Computed values

Compound, Symmetry, Functional, Reflectance (450 nm) [%], Reflectance (550 nm) [%], Reflectance (633 nm) [%], Reflectance (650 nm) [%]
Sr3Pt4Sn4, I-43m, r²SCAN, 49, 55, 60, 62
TaReSi, Ima2, r²SCAN, 52, 56, 53, 53
TlBa4Bi3O12, C2/m, r²SCAN, 16, 13, 12, 13
Sr2IrBiN, P4/mmm, r2SCAN+rVV10, 41, 47, 50, 51
RuZnP, Pnma, r²SCAN, 47, 48, 45, 45
ZrRh5Al4, P4/mmm, r²SCAN, 48, 50, 57, 58
Sc6Ru5Ag, Immm, r²SCAN, 39, 45, 47, 47
YMnC2, P63/mmc, r²SCAN, 35, 30, 32, 33